Compound, Symmetry, Method, Result
hexagonal ThRhP, "P6_3/mmc, hexagonal", r2SCAN meta-GGA, states at the Fermi level per eV per atom of its element (Th 6d) 0.47; states at the Fermi level per eV per atom of its element (Th 5f) 0.13; states at the Fermi level per eV per atom of its element (Rh 4d) 0.16; states at the Fermi level per eV per atom of its element (P 3p) 0.12
rhombohedral Mg2ZrNi9, "R-3m, rhombohedral", r2SCAN meta-GGA, magnetisation 0.20 T; spin polarisation at Fermi level -50 %